First-principles data

When LiTlReBr6 [P-31c, trigonal] is calculated with r2SCAN+rVV10, the CBM effective mass is 5.20 m_0.

When CdMnI4 [C2/m, monoclinic] is calculated with r2SCAN+U+rVV10, the CBM effective mass is 0.60 m_0.